Q: What does r²SCAN+rVV10 give for monoclinic ordered VSe$_{1.5}$S$_{0.5}$ in Pm, monoclinic?
A: The maximum ρλ over the transport axes is 87.5 ×10⁻¹⁶ Ω m² and the spin polarisation of the current is -14 %.

Q: What does DFT-r2SCAN give for LaCo6Si6 in P6/mmm?
A: The N_5d(E$_{F}$) of La in states/(eV·La atom) is 0.24, the N_4f(E$_{F}$) of La in states/(eV·La atom) is 0.035, the N_3d(E$_{F}$) of Co in states/(eV·Co atom) is 0.49 and the N_3p(E$_{F}$) of Si in states/(eV·Si atom) is 0.14.

Task: estimate the DFT-r2SCAN result for tetragonal Mg$_{2}$BaSi$_{2}$ in I4/mmm, tetragonal.
Answer: ΔE$_{f}$ -0.40 eV/atom

Task: estimate the r²SCAN+U shifted to the HSE06 gap result for orthorhombic Co$_{3}$OF$_{5}$ in Pmn2$_{1}$, orthorhombic.
Answer: refractive index in the long-wavelength limit 1.81, ε$_{∞}$ 3.28, refractive index n (λ = 589 nm) 1.93, Δn (long-wavelength limit) 0.152, birefringence (λ = 589 nm) 0.244 and threshold energy for direct absorption of 1 per micrometer 2.68 eV